## NaScAt<sub>4</sub> (P2/m)
HSE06 results
computed minimum vertical gap between the valence and conduction bands: 2.14 eV
computed band gap including spin-orbit coupling: 1.28 eV
computed minimum vertical band gap in the presence of SOC: 1.28 eV

## Mg<sub>2</sub>Cd<sub>4</sub>Se<sub>5</sub>S (P1)
HSE06 results
computed lowest direct band-gap energy E<sub>dir</sub>: 2.162 eV
directionally averaged hole effective mass (harmonic mean): 0.376 m₀

## Li<sub>2</sub>FeBr<sub>4</sub> (Cmmm), Fe-site Cr, 1 in 4
r2SCAN results
substitution energy: -0.77 eV

## Mn<sub>2</sub>NbB<sub>4</sub> (Immm)
PBEsol+SOC results
magnetic moment: 0.54 μ_B/atom

## Nb3SeCl7 (P3m1)
r2SCAN+rVV10 results
energy above hull (E<sub>hull</sub>): 0.0 meV/atom
atomization energy per atom: 4.54 eV/atom
density ρ: 3.99 g cm⁻³

## Ba<sub>3</sub>SrAg<sub>4</sub> (Pmm2)
r2SCAN results
N_5d(E<sub>F</sub>) of Ba in states/(eV·Ba atom): 1.00
N_4d(E<sub>F</sub>) of Sr in states/(eV·Sr atom): 0.63
N_4d(E<sub>F</sub>) of Ag in states/(eV·Ag atom): 0.027

## rhombohedral LaAlO<sub>3</sub>(0001) on a hexagonal K<sub>3</sub>Sb(0001) substrate
r2SCAN+rVV10 results
ideal work of separation: 0.73 J m-2
shortest interfacial contact distance: 2.71 angstrom
interface dipole potential: 0.22 eV

## HgSnAs<sub>2</sub> (312) surface (I-42d)
r2SCAN+rVV10 results
specific surface energy: 0.64 J m-2